{"compound": "SbOF", "space_group": "Pnma", "method": "r²SCAN+rVV10", "convex hull distance ΔE_hull [meV/atom]": 57, "E_coh [eV/atom]": 4.06, "theoretical density [g cm⁻³]": 6.03, "ΔHf (incl. SOC) [eV/atom]": -1.873}
{"compound": "orthorhombic SrSn2S3", "space_group": "Imm2, No. 44", "method": "r²SCAN+rVV10", "cell volume per atom [Å³ per atom]": 26}
{"compound": "orthorhombic La2RhSi3", "space_group": "Fmmm, No. 69", "method": "r²SCAN", "L* value": 75, "a*": 0.00, "color parameter b*": 3, "colour coordinate C* (CIELAB)": 4}
{"compound": "orthorhombic KAgPaTe3", "space_group": "Cmcm, No. 63", "method": "r²SCAN+rVV10", "calculated smallest direct band-gap energy Eg,dir [eV]": 0.80, "calculated Eg (with SOC) [eV]": 0.65}
{"compound": "orthorhombic LaIrAl4", "space_group": "Pmma, No. 51", "method": "r²SCAN", "unscreened Drude plasma energy [eV]": 2.29, "minimum unscreened plasma energy over polarizations [eV]": 2.21, "lowest plasmon frequency [eV]": 14.76, "solar absorptance of an opaque sample [%]": 44, "daylight transmittance of a 10 nm film [%]": 17, "width of the photon-energy range with hyperbolic dispersion [eV]": 0.00}
{"compound": "monoclinic AlTiSe3", "space_group": "Pm, No. 6", "method": "r²SCAN+rVV10", "remark": "the magnetic order is undecided", "maximum on-site magnetic moment [μ_B]": 0.84, "net magnetization [T]": 0.10, "magnetic energy difference ΔE = E_other − EFM (lowest-energy other order) [meV per magnetic atom]": 0.0}
{"compound": "trigonal In2TeO6", "space_group": "P321, No. 150", "system": "antimony-on-tellurium substitution, Wyckoff position 1a (0, 0, 0)", "method": "HSE06", "remark": "further charges may be stable", "(0/-) charge transition level above the VBM [eV]": 0.75, "(0/-) charge transition level below the CBM [eV]": 2.34}
{"compound": "NaCl-type KH", "system": "missing potassium atom, chemical potential limit: equilibrium with host decomposition phases", "method": "r²SCAN with HSE06 band edges", "remark": "further charges may be stable", "midgap formation energy [eV]": 1.99}